DFT results

## Cu2CdSiTe2Se2 [No. 42]
r2SCAN meta-GGA results
isotropic average of the static dielectric tensor: 12.1
mean polar optical phonon energy: 22 meV
average phonon energy: 19 meV